Calculated properties

r2SCAN+rVV10 run on Y2Bi2Te5Se in R-3m finished: total spin moment = 0.00 μB/formula unit
r2SCAN run on MnAuSn in F-43m finished: magnetic moment = 4.21 μB/formula unit
r2SCAN run on AlRhRuZr in P6_3mc finished: magnetic moment = 0.00 μB per formula unit
r2SCAN run on YCuTe2 in P3m1 finished: magnetic moment = 0.00 μB/formula unit
PBE+U run on CrZrPb2O6 in Pmm2 finished: total spin moment = 0.00 μB per formula unit
r2SCAN run on Ru2Fe2Co2O9 in P-3c1 finished: net magnetic moment = 0.00 μB per formula unit
PBEsol run on MnPbF6 in R-3m (remark: other calculations of this phase find no net moment) finished: magnetic moment = 3.00 μB/formula unit
HSEsol run on Ga2Pd3Ni3 in Pmmm (remark: another spin order may be lower) finished: net moment per formula unit = 2.11 μB
r2SCAN run on In6Se7 in P21/m finished: magnetic moment = 0.00 μB/formula unit
r2SCAN+U run on CuScO5As in Pnma (remark: the magnetic order is undecided) finished: total magnetic moment = 0.00 μB/formula unit
r2SCAN+D4 run on SBr2 in P-1 finished: net magnetic moment = 0.00 μB per formula unit
r2SCAN+rVV10 run on SrLiSb in P-6m2 finished: magnetic moment per formula unit = 0.00 μB
r2SCAN run on CeTl in Pmmm (remark: the magnetic order is undecided) finished: net moment = 0.00 μB/formula unit
r2SCANh run on Zn2Be3Se5 in C2 finished: magnetic moment = 0.00 μB/formula unit
r2SCAN+U run on Fe11V8O30 in P-1 finished: total spin moment = 42.00 μB per formula unit
r2SCAN+rVV10 run on KAlTe2 in I4/mcm finished: total spin moment = 0.00 μB/formula unit
r2SCAN run on Mo2NH2 in Fdd2 finished: magnetic moment = 0.00 μB/formula unit
r2SCAN+U run on TaCrO4 in Cmmm finished: total magnetic moment = 0.00 μB/formula unit
HSEsol run on Al2Mg2LiPTe4 in P2_1 finished: magnetic moment = 0.00 μB/formula unit
PBEsol run on NiPdFe2Mn2 in Amm2 (remark: doubtful; another spin order may be lower) finished: magnetic moment per formula unit = 1.64 μB
r2SCAN run on Ba3Nb2O9 in Cm finished: magnetic moment = 0.00 μB per formula unit
r2SCAN run on LaRh3PtB in P6/mmm finished: magnetic moment = 0.00 μB/formula unit
r2SCAN run on Ru8MnTi3Zr12O4 in R-3m finished: total spin moment = 0.00 μB per formula unit
PBEsol+SOC run on NiTbC2 in Amm2 (remark: other calculations of this phase find no net moment) finished: net moment per formula unit = 5.83 μB
revTPSS run on Pd7Mn3 in C2/m finished: total magnetic moment per formula unit = 0.00 μB
HSE06 run on PbTi2O2 in I4/mmm (remark: doubtful: the cell isn't fully relaxed; another spin order may be lower) finished: net moment = 1.89 μB/formula unit
r2SCAN+rVV10 run on HgGeSe3 in C222_1 finished: total magnetic moment per formula unit = 0.00 μB
r2SCAN+rVV10 run on Na2PoI6 in P-31m finished: magnetic moment = 0.00 μB/formula unit
r2SCAN+rVV10 run on matlockite-type SrIF finished: total spin moment per formula unit = 0.00 μB
r2SCAN run on Si8BC6N in Pmn2_1 finished: magnetic moment = 0.00 μB/formula unit
r2SCAN+rVV10 run on RbAs4O6I in P6/mmm finished: total magnetic moment = 0.00 μB per formula unit
r2SCAN run on Ga3PdZr3 in Cmcm finished: magnetic moment = 0.00 μB per formula unit